DFT (r2SCAN) run on Ni3Pt0.25Al0.75 in Pm-3m, random mixed crystal finished: mean absolute spin magnetic moment within Ni atomic spheres = 0.48 μB, mean absolute spin magnetic moment within Pt atomic spheres = 0.33 μB
DFT (r2SCAN) run on Ba2Ta7.5Nb7.5O32 in R-3, random alloy finished: mean absolute spin magnetic moment within Nb atomic spheres = 0.05 μB
r2SCAN+rVV10 run on Al0.633Mn0.367Sb in F-43m, random mixed crystal finished: mean absolute spin magnetic moment within Mn atomic spheres = 4.09 μB, mean absolute spin magnetic moment within Sb atomic spheres = 0.10 μB
DFT (r2SCAN) run on Al0.875Mo0.125N in P6_3mc, random mixed crystal finished: mean absolute spin magnetic moment within Mo atomic spheres = 0.31 μB